HSE06 run on Sr₂CaPd₃Sb₄ (P4̄m2) finished: calculated band-gap energy = 0.00 eV
r2SCAN+U run on CaCuO₂ (Cmmm) finished: energy above the ground-state hull = 89 meV per atom, D_calc = 4.71 g/cc
r2SCAN run on Y₃SiO (Pnma) finished: elastic shear modulus = 56.2 GPa, E = 139 GPa, Poisson coefficient = 0.24, D_calc = 4.96 g/cc, bulk modulus B = 88.0 GPa, universal elastic anisotropy index = 0.14
r2SCAN with HSE06 band edges run on SrAu₂O₄ (I4₁/a), H interstitial defect (Hᵢ), in equilibrium with the host's decomposition products finished: defect formation energy at the valence band maximum (q = +1) = -0.17 eV, defect formation energy at the valence band maximum (q = 0) = 2.23 eV, defect formation energy at the valence band maximum (q = -1) = 4.68 eV